Computed values

## Rh2Zn3 (space group P4/m)
isotropic Eliashberg theory in r2SCAN results
T$_{c}$ from the isotropic Eliashberg equations using r2SCAN with any SOC correction applied: 0.0 K

## Sr2Ti3O8 (space group C2/m)
r²SCAN results
mass per unit volume: 4.84 g/cm3
energy relative to the most stable decomposition products: 28 meV atom⁻¹
cohesive energy per atom: 6.50 eV per atom